Formula & Symmetry & System & Functional & Remark & Result \\
\hline
Pd2ZnIn & No. 123 & - & DFT-r2SCAN & - & average Bader volume per Pd atom 17.8 Å³; average Bader volume per Zn atom 12.4 Å³; average Bader volume per In atom 15.2 Å³ \\
BaMg8Zn4 & No. 139 & - & DFT-r2SCAN & - & ΔEf -0.11 eV per atom \\
Ba5Co5O13Cl & No. 12 & - & r²SCAN+U & - & average electron effective mass 11.00 mₑ \\
Ta6Mo5Pt & No. 71 & (123) surface plane & DFT-r2SCAN & - & E_surf 2.92 J/m² \\
C10H10N2O8S2Zn & No. 2 & - & r²SCAN+rVV10 & - & stiffness coefficient c44 12.4 GPa; stiffness coefficient c55 6.5 GPa; stiffness coefficient c66 12.4 GPa; stiffness coefficient c14 -0.8 GPa; stiffness coefficient c15 -0.2 GPa; stiffness coefficient c16 -1.1 GPa \\
Sr3ZnPtO6 & No. 167 & antisite Zn on the Sr sublattice (Zn_Sr), at the chemical potential limit most favorable to the defect & r²SCAN with HSE06 band edges & further charges may be stable & defect formation energy at the valence band maximum (q = +1) 1.05 eV; defect formation energy at the valence band maximum (q = 0) 1.64 eV \\
LaInSn2Br8 & P2/m & - & DFT-HSE06 & - & calculated Eg (direct) 2.84 eV; calculated SOC-corrected band gap 2.37 eV; calculated minimum vertical band gap in the presence of SOC 2.75 eV \\
crystalline Nb3TiN4 on amorphous HfO2 with 7 O/nm² between them & - & - & DFT-r2SCAN & a learned potential made the glass & work function Φ of the detached electrode 6.654 eV \\
MnVBr4 & P2/m & - & r²SCAN+U+rVV10 & - & Curie–Weiss temperature -34 K \\
HgZnSe2 & No. 122 & Al-on-Zn substitution (Al_Zn) & DFT-HSE06 & further charges may be stable & (1+/0) level relative to the valence band maximum 1.00 eV; (1+/0) level's depth below the conduction band minimum 0.00 eV \\
AcPtH2 & No. 166 & - & DFT-r2SCAN & - & occupation n_6d per Ac atom 1.9; band center ε_6d − EF of occupied Ac states -3.68 eV; occupation n_5f per Ac atom 0.4; band center ε_5f − EF of occupied Ac states -3.72 eV; occupation n_5d per Pt atom 8.9; band center ε_5d − EF of occupied Pt states -3.88 eV \\
Cs3Ag2Br2Cl3 & I4/mmm & - & r²SCAN+rVV10 shifted to the HSE06 gap & - & n(0) 1.73; electronic dielectric constant 2.99; RI at 589 nm 1.76; long-wavelength birefringence 0.021; birefringence Δn at 589 nm 0.028; Abbe number (νd) 30 \\